DFT results

Calculations on BaIrN (P42/mmc) with DFT (r2SCAN) yield an absorption of a small sphere in water (400 to 700 nm) of 28 μm²/μm³ and an absorption of a small sphere in water (700 to 1350 nm) of 4.7 μm²/μm³.
Calculations on V2Rh3Ir3 (Pmmm) with DFT (r2SCAN) yield an absorption of a small sphere in water (400 to 700 nm) of 5.5 μm²/μm³ and an absorption of a small sphere in water (700 to 1350 nm) of 2.0 μm²/μm³.
Calculations on tetragonal Sc4HfN4 (I4/m, #87) with DFT (r2SCAN) yield an absorption of a small sphere in water (400 to 700 nm) of 25 μm²/μm³ and an absorption of a small sphere in water (700 to 1350 nm) of 9.7 μm²/μm³.
Calculations on monoclinic Zr6C2NS3 (C2/m, #12) with DFT (r2SCAN) yield an absorption of a small sphere in water (400 to 700 nm) of 22 μm²/μm³ and an absorption of a small sphere in water (700 to 1350 nm) of 5.0 μm²/μm³.
Calculations on monoclinic La2Ni2Ag3 (C2/m, #12) with DFT (r2SCAN) yield an absorption of a small sphere in water (400 to 700 nm) of 16 μm²/μm³ and an absorption of a small sphere in water (700 to 1350 nm) of 5.0 μm²/μm³.
Calculations on tetragonal Ta2Ru5B2P (P4/mbm, #127) with DFT (r2SCAN) yield an absorption of a small sphere in water (400 to 700 nm) of 7.3 μm²/μm³ and an absorption of a small sphere in water (700 to 1350 nm) of 2.6 μm²/μm³.
Calculations on Y8Pd24Al (Pm-3m) with DFT (r2SCAN) yield an absorption of a small sphere in water (400 to 700 nm) of 11 μm²/μm³ and an absorption of a small sphere in water (700 to 1350 nm) of 3.5 μm²/μm³.
Calculations on orthorhombic ScAu (Pnma, #62) with DFT (r2SCAN) yield an absorption of a small sphere in water (400 to 700 nm) of 20 μm²/μm³ and an absorption of a small sphere in water (700 to 1350 nm) of 6.3 μm²/μm³.
With DFT (r2SCAN), we obtain for rhombohedral Mg4Pd2Pt (R-3m, #166) an absorption of a small sphere in water (400 to 700 nm) of 26 μm²/μm³ and an absorption of a small sphere in water (700 to 1350 nm) of 3.6 μm²/μm³.
With DFT (r2SCAN), we obtain for trigonal Sc6C2S (P-31m, #162) an absorption of a small sphere in water (400 to 700 nm) of 18 μm²/μm³ and an absorption of a small sphere in water (700 to 1350 nm) of 9.3 μm²/μm³.
With DFT (r2SCAN), we obtain for Pd2CuAg (R-3m) an absorption of a small sphere in water (400 to 700 nm) of 20 μm²/μm³ and an absorption of a small sphere in water (700 to 1350 nm) of 5.0 μm²/μm³.
Calculations on tetragonal La2ScPd9 (P4/mmm, #123) with DFT (r2SCAN) yield an absorption of a small sphere in water (400 to 700 nm) of 9.2 μm²/μm³ and an absorption of a small sphere in water (700 to 1350 nm) of 4.8 μm²/μm³.